Computed values

Within PBEsol on HSE06 bands + spin-orbit coupling, valence-band holes in Ga3AlN4 (Cm) is found to have a DOS effective mass including valley degeneracy at 300 K of 2.1 m_e, an effective density of states N_eff at 300 K of 7.5 ×10¹⁹ per cm³, a modelled thermopower at 300 K for a carrier density of 1 × 10¹⁸ cm⁻³ of 580 μV/K, a modeled maximum power factor at 300 K of 30 μW/(cm K²), an electronic contribution to the dielectric constant of 4.80 and a static dielectric constant of 9.3.